Simulation summary

r2SCAN+SOC run on Heusler Ru2TiSn (Fm-3m), electrons (remark: The undoped crystal's own electrons and holes change the coefficient by 10 μV/K or more up to 10¹⁹ per cm³ at 300 K, up to 10²⁰ at 600 K and up to 10²¹ at 900 K, and the second set's often at heavier doping and lower temperature too. Those values, of which some even have their sign reversed, hang on the gap, and on giving electrons and holes the same relaxation time. HSE06 gives these bands a gap of 0.66 eV) finished: highest power factor over relaxation time (300 K) = 49 ×10¹⁰ W/(m K² s), highest power factor over relaxation time (600 K) = 94 ×10¹⁰ W/(m K² s), highest power factor over relaxation time (900 K) = 91 ×10¹⁰ W/(m K² s)
r2SCAN+SOC run on ramsdellite-type TiO2, p-type conduction finished: highest power factor over relaxation time (300 K) = 11 ×10¹⁰ W/(m K² s), highest power factor over relaxation time (600 K) = 30 ×10¹⁰ W/(m K² s), highest power factor over relaxation time (900 K) = 46 ×10¹⁰ W/(m K² s)
HSE06+SOC run on MgS2 (Pa-3), electrons finished: highest power factor over relaxation time (300 K) = 33 ×10¹⁰ W/(m K² s), highest power factor over relaxation time (600 K) = 71 ×10¹⁰ W/(m K² s), highest power factor over relaxation time (900 K) = 91 ×10¹⁰ W/(m K² s)
r2SCAN+SOC run on C4H10CaN2O10 (C2/c), electrons (remark: The electrons are so heavy that they may hop rather than move in bands, which the calculation assumes) finished: highest power factor over relaxation time (300 K) = 4.9 ×10¹⁰ W/(m K² s)